SnPb2SiO8 (C2/m, No. 12)
functional: PET-OMAD-S (machine-learned potential)
softest optical mode frequency at q = 0 (negative if unstable): 65.11 cm-1
mean coefficient of linear thermal expansion at T = 300 K: 6.059 ppm/°C
mode-averaged Grüneisen parameter at T = 300 K: 1.099
Cp (300 K): 228.7 J/(mol K)
entropy at 298.15 K: 231.0 J/(mol K)

pyrite-type silicon dioxide (SiO2)
functional: r2SCAN
softest optical mode frequency at q = 0 (negative if unstable): 345.9 cm-1
mean coefficient of linear thermal expansion at T = 300 K: 4.463 ppm/°C
mode-averaged Grüneisen parameter at T = 300 K: 1.473
Cp (300 K): 42.39 J/(mol K)
entropy at 298.15 K: 24.129 J/(mol K)
lab value: SiO2 (alpha-quartz, P3121): Grüneisen parameter = 0.703 (298 K); SiO2 (amorphous): linear thermal expansion coefficient = 0.55 10⁻⁶/K (bulk); SiO2 (cristobalite): standard entropy = 42.68 J/(mol K) (298 K); SiO2 (low quartz (α), P3121): heat capacity = 44.39 J/(mol K) (298 K)

NiAs-type MgSe (P63/mmc)
functional: LDA
softest optical mode frequency at q = 0 (negative if unstable): 126.9 cm-1
mean coefficient of linear thermal expansion at T = 300 K: 15.41 ppm/°C
α_⊥c(300 K): 13.88 ppm/°C
CTE ∥ c at 300 K: 18.47 ppm/°C
mode-averaged Grüneisen parameter at T = 300 K: 1.631
Cp (300 K): 47.68 J/(mol K)
lab value: MgSe (rock salt, Fm-3m): heat capacity = 47.98 J/(mol K) (298 K)

TeO3 (R-3c), at 6 GPa
functional: PBEsol
softest optical mode frequency at q = 0 (negative if unstable): 200.8 cm-1
mean coefficient of linear thermal expansion at T = 300 K: 6.314 ppm/°C
α_⊥c(300 K): 6.602 ppm/°C
CTE ∥ c at 300 K: 5.738 ppm/°C
mode-averaged Grüneisen parameter at T = 300 K: 0.876
Cp (300 K): 71.40 J/(mol K)

ScBa2TaO6 (Amm2)
functional: PBEsol
softest optical mode frequency at q = 0 (negative if unstable): 61.28 cm-1
mean coefficient of linear thermal expansion at T = 300 K: 4.888 ppm/°C
mode-averaged Grüneisen parameter at T = 300 K: 0.899
Cp (300 K): 205.9 J/(mol K)
entropy at 298.15 K: 243.1 J/(mol K)

Cu2InBSe4 (I-4)
functional: PET-OMAD-S (machine-learned potential)
softest optical mode frequency at q = 0 (negative if unstable): 58.93 cm-1
mean coefficient of linear thermal expansion at T = 300 K: 8.248 ppm/°C
mode-averaged Grüneisen parameter at T = 300 K: 0.978
Cp (300 K): 182.88 J/(mol K)
entropy at 298.15 K: 270.24 J/(mol K)

Hf3NbC4 (Pmmm, No. 47)
functional: PET-OMAD-S (machine-learned potential)
softest optical mode frequency at q = 0 (negative if unstable): 129.7 cm-1
mean coefficient of linear thermal expansion at T = 300 K: 6.217 ppm/°C
mode-averaged Grüneisen parameter at T = 300 K: 1.740
Cp (300 K): 152.48 J/(mol K)
entropy at 298.15 K: 157.68 J/(mol K)

CaMg2P2 (P-3m1, No. 164)
functional: PBEsol
softest optical mode frequency at q = 0 (negative if unstable): 164.7 cm-1
mean coefficient of linear thermal expansion at T = 300 K: 12.49 ppm/°C
α_⊥c(300 K): 10.37 ppm/°C
CTE ∥ c at 300 K: 16.73 ppm/°C
mode-averaged Grüneisen parameter at T = 300 K: 1.270
Cp (300 K): 113.35 J/(mol K)

Cu3Ge (Pm-3m)
functional: PET-OMAD-S (machine-learned potential)
softest optical mode frequency at q = 0 (negative if unstable): 122.7 cm-1
mean coefficient of linear thermal expansion at T = 300 K: 23.69 ppm/°C
mode-averaged Grüneisen parameter at T = 300 K: 2.678
Cp (300 K): 101.24 J/(mol K)
entropy at 298.15 K: 146.84 J/(mol K)

ZrIrBi (F-43m, No. 216)
functional: r2SCAN
softest optical mode frequency at q = 0 (negative if unstable): 147.8 cm-1
mean coefficient of linear thermal expansion at T = 300 K: 7.113 ppm/°C
mode-averaged Grüneisen parameter at T = 300 K: 1.756
Cp (300 K): 72.60 J/(mol K)
entropy at 298.15 K: 111.33 J/(mol K)

BaMg2Sb2 (Fddd)
functional: PBEsol
softest optical mode frequency at q = 0 (negative if unstable): 43.91 cm-1
mean coefficient of linear thermal expansion at T = 300 K: 14.08 ppm/°C
mode-averaged Grüneisen parameter at T = 300 K: 1.280
Cp (300 K): 120.85 J/(mol K)
entropy at 298.15 K: 206.80 J/(mol K)

Ca3MgO (Pm-3m)
functional: r2SCAN
softest optical mode frequency at q = 0 (negative if unstable): 157.4 cm-1
mean coefficient of linear thermal expansion at T = 300 K: 19.91 ppm/°C
mode-averaged Grüneisen parameter at T = 300 K: 1.651
Cp (300 K): 121.85 J/(mol K)
entropy at 298.15 K: 156.30 J/(mol K)

Ba3MgO (Pm-3m)
functional: PBEsol
softest optical mode frequency at q = 0 (negative if unstable): 45.79 cm-1
mode-averaged Grüneisen parameter at T = 300 K: 1.766
Cp (300 K): 129.90 J/(mol K)
entropy at 298.15 K: 241.10 J/(mol K)

ZrSnO4 (P21/c, No. 14)
functional: PBEsol
softest optical mode frequency at q = 0 (negative if unstable): 89.35 cm-1
mean coefficient of linear thermal expansion at T = 300 K: 2.690 ppm/°C
mode-averaged Grüneisen parameter at T = 300 K: 0.622
Cp (300 K): 115.62 J/(mol K)
entropy at 298.15 K: 114.72 J/(mol K)

CaCu2SiS2Se2 (Fmm2, No. 42)
functional: PET-OMAD-S (machine-learned potential)
softest optical mode frequency at q = 0 (negative if unstable): 46.98 cm-1
mean coefficient of linear thermal expansion at T = 300 K: 11.12 ppm/°C
mode-averaged Grüneisen parameter at T = 300 K: 1.073
Cp (300 K): 183.36 J/(mol K)
entropy at 298.15 K: 268.48 J/(mol K)

Os2B3 (P63/mmc, No. 194)
functional: r2SCAN
softest optical mode frequency at q = 0 (negative if unstable): 93.21 cm-1
mean coefficient of linear thermal expansion at T = 300 K: 4.282 ppm/°C
α_⊥c(300 K): 5.023 ppm/°C
CTE ∥ c at 300 K: 2.800 ppm/°C
mode-averaged Grüneisen parameter at T = 300 K: 1.553
Cp (300 K): 84.60 J/(mol K)

Hf3TiC4 (Pmmm, No. 47)
functional: PBEsol
softest optical mode frequency at q = 0 (negative if unstable): 145.2 cm-1
mean coefficient of linear thermal expansion at T = 300 K: 5.612 ppm/°C
mode-averaged Grüneisen parameter at T = 300 K: 1.624
Cp (300 K): 149.76 J/(mol K)
entropy at 298.15 K: 144.32 J/(mol K)

Mg2YAg (F-43m)
functional: PET-OMAD-S (machine-learned potential)
softest optical mode frequency at q = 0 (negative if unstable): 102.9 cm-1
mean coefficient of linear thermal expansion at T = 300 K: 20.35 ppm/°C
mode-averaged Grüneisen parameter at T = 300 K: 1.746
Cp (300 K): 97.80 J/(mol K)
entropy at 298.15 K: 150.64 J/(mol K)

Cs2HgSnTe4 (I-42m)
functional: PBEsol
softest optical mode frequency at q = 0 (negative if unstable): 26.61 cm-1
mean coefficient of linear thermal expansion at T = 300 K: 27.94 ppm/°C
α_⊥c(300 K): 33.32 ppm/°C
CTE ∥ c at 300 K: 17.19 ppm/°C
mode-averaged Grüneisen parameter at T = 300 K: 1.264
Cp (300 K): 202.56 J/(mol K)

Au3VTe4 (P-43m, No. 215)
functional: r2SCAN
softest optical mode frequency at q = 0 (negative if unstable): 33.41 cm-1
mode-averaged Grüneisen parameter at T = 300 K: 0.659
Cp (300 K): 193.92 J/(mol K)
entropy at 298.15 K: 364.80 J/(mol K)

TiSi5C6 (P3m1, No. 156)
functional: r2SCAN
softest optical mode frequency at q = 0 (negative if unstable): 94.64 cm-1
mean coefficient of linear thermal expansion at T = 300 K: 1.795 ppm/°C
mode-averaged Grüneisen parameter at T = 300 K: 0.524
Cp (300 K): 171.5 J/(mol K)
entropy at 298.15 K: 128.3 J/(mol K)

LaAg2Al3 (P6/mmm, No. 191)
functional: r2SCAN
softest optical mode frequency at q = 0 (negative if unstable): 94.31 cm-1
mean coefficient of linear thermal expansion at T = 300 K: 14.39 ppm/°C
α_⊥c(300 K): 15.66 ppm/°C
CTE ∥ c at 300 K: 11.84 ppm/°C
mode-averaged Grüneisen parameter at T = 300 K: 1.986
Cp (300 K): 144.84 J/(mol K)

Hf2MnRh (P4/mmm, No. 123)
functional: PET-OMAD-S (machine-learned potential)
softest optical mode frequency at q = 0 (negative if unstable): 82.68 cm-1
mean coefficient of linear thermal expansion at T = 300 K: 7.961 ppm/°C
α_⊥c(300 K): 8.736 ppm/°C
CTE ∥ c at 300 K: 6.410 ppm/°C
mode-averaged Grüneisen parameter at T = 300 K: 1.688
Cp (300 K): 96.04 J/(mol K)

TiPdPb (F-43m)
functional: PBEsol
softest optical mode frequency at q = 0 (negative if unstable): 165.2 cm-1
mean coefficient of linear thermal expansion at T = 300 K: 9.161 ppm/°C
mode-averaged Grüneisen parameter at T = 300 K: 1.702
Cp (300 K): 72.21 J/(mol K)
entropy at 298.15 K: 108.81 J/(mol K)
birefringence Δn (n_e − n_o): 0.000